{"formula": "MgIn2S4", "sg": "R-3m", "xc": "r²SCAN+rVV10", "cell volume V (hexagonal axes) [Å³]": 497.3, "number of formula units Z": 3}
{"formula": "(SCl2)(POCl3)", "sg": "C2/m", "xc": "r²SCAN+D4", "cell volume V [Å³]": 860.5, "number of formula units Z": 4}
{"formula": "MoPb2", "sg": "P6222", "xc": "MACE-MPA-0 (machine-learned potential)", "cell volume V (9 atoms) [Å³]": 203.1}
{"formula": "monoclinic C12H13Br2OP", "sg": "Cc", "xc": "r²SCAN+rVV10", "cell volume V (Z = 4) [Å³]": 1264, "volume per atom [Å³]": 10.90}
{"formula": "monoclinic Ga4In2S3Te3", "sg": "Cm", "xc": "LDA", "cell volume V (24 atoms) [Å³]": 613.8}
{"formula": "GaAlN2", "sg": "C2/m", "xc": "LDA", "cell volume V [Å³]": 165.4, "number of atoms in the cell": 16}
{"formula": "monoclinic Ag2BiF8", "sg": "C2/m", "xc": "rev-vdW-DF2", "cell volume V (22 atoms) [Å³]": 343.0}
{"formula": "Ru6GeSn", "sg": "R-3m", "xc": "PET-OMat-S (machine-learned potential)", "cell volume V (hexagonal axes) [Å³]": 358.8, "number of formula units Z": 3}